Calculated properties

Formula; Space group; Functional; Result; observed
KICl2; Pnma; r2SCAN+rVV10; "density 3.25 g/cm³; energy above competing phases 9 meV/atom; cohesive energy 2.55 eV/atom"; -
Cs3VI2Br3; Cmcm; r2SCAN+U; "density 4.12 g/cm³; energy above competing phases 41 meV/atom"; -
Y2Au2In; P4/mbm; r2SCAN; "density 9.75 g/cm³; energy above competing phases -8 meV/atom; cohesive energy 4.41 eV/atom; states at Fermi level 0.64 per eV per atom"; -
cubic sodium perrhenate (NaReO₄); P4̄3m, no. 215; PBE; "density 4.30 g/cm³; energy above competing phases 19 meV/atom; cohesive energy 5.42 eV/atom"; NaReO4 (I41/a): density 5.24 g/cm³